DFT results

formula & symmetry & functional & magnetization M [μ_B/atom] \\
\hline
tetragonal FeCo$_{2}$Ni & I-4m2, #119 & r2SCAN meta-GGA & 1.75 \\